DFT results

| compound | space group | system | method | result |
|---|---|---|---|---|
| Ni6RhGa | C2/m | - | r2SCAN | zz component of the Rh electric-field-gradient tensor in its principal axis system 1.74 ×10²¹ V/m²; EFG asymmetry (Rh) 0.61; zz component of the Ga electric-field-gradient tensor in its principal axis system -0.26 ×10²¹ V/m²; EFG asymmetry (Ga) 0.73; magnitude of C_Q(Ga) 1.07 MHz; max. NQR freq. (Ga) 0.582 MHz |
| eitelite Na2Mg(CO3)2 | - | 300 K | r2SCAN | heat capacity at constant volume (C_v) 2.60 MJ/(m³ K) |